DFT results

r2SCAN+rVV10 predicts that amorphous Ge32Se68 (remark: a learned potential made the glass) has a dens. of 4.14 g/cm^3.
r2SCAN+rVV10 gives tin monosulfide (P2₁3) a mass per unit volume of 4.62 g/cm^3, a decomposition energy (negative if stable) of 122 meV atom⁻¹ and a cohesive energy of 3.67 eV per atom. As measured, SnS (Pnma) has a cohesive energy of 682 kJ/mol (heats of formation). As measured, SnS (orthorhombic, Pnma) has a density of 5.08 g/cm³.